Simulation summary

Li₂Si₂O₅ in C2/c; r2SCAN meta-GGA; unit cell volume: 408.6 Å³; number of atoms in the cell: 36
Ba4RhP in C2/m; MACE-MPA-0 (machine-learned potential); volume of the conventional unit cell: 575.2 Å³; number of formula units Z: 2; volume per atom: 47.94 Å³
Ag₂MnF₆ in P4₂/mnm; r2SCAN+U; cell volume V (Z = 2): 262.8 Å³
PtIn₂ in I4/mcm; vdW-DF-cx; volume of the unit cell: 243.5 Å³; number of formula units Z: 4; volume per atom: 20.29 Å³
MgLi8 in I4/mmm; DFT (PBEsol); unit-cell volume (18 atoms): 359.8 Å³
CH₃BCl₅NSi in P2₁/m; r2SCAN+rVV10; unit-cell volume (24 atoms): 422.1 Å³; volume per atom: 17.59 Å³
HfPd₃Zn₂ in P4/mmm; SevenNet-l3i5 (machine-learned potential); conventional cell volume: 96.16 Å³; number of formula units Z: 1
Ti₂ZrC₃ in P-3m1; DFT (PBE); unit cell volume (6 atoms): 66.81 Å³